With DFT-r2SCAN, we obtain for a (130)-oriented surface of orthorhombic Sc6GeS4 (#63) (remark: on (130), next to Sc) a r2SCAN activation energy for dissociation of adsorbed H2 of 0.06 eV, a r2SCAN dissociative adsorption energy of H2 (adjacent fragments) of -1.07 eV and a transition-state energy E_TS for dissociative adsorption of H2 (r²SCAN) of -0.15 eV.
Calculations on the (0001) surface of Lu3Tl (P63/mmc) with DFT-r2SCAN (remark: on (0001), next to Lu) yield a r2SCAN activation energy for dissociation of adsorbed H2 of 0.11 eV, a transition-state energy E_TS for dissociative adsorption of H2 (r²SCAN) of -0.05 eV and a r2SCAN dissociative adsorption energy of H2 (adjacent fragments) of -1.55 eV.